RbLu2CuSeS3 (space group Cmcm) by HSE06 → calculated band gap 1.82 eV
BaWSe4 (space group I41/amd), +2% biaxial strain in the (001) plane by LAK → calculated band gap 1.35 eV
CoLa2Ba2Te2O12 (space group R-3, #148) by HSE06 → calculated band gap 4.01 eV
Cu4ZnRh (space group F-43m, #216) by HSE06 → calculated band gap 0.00 eV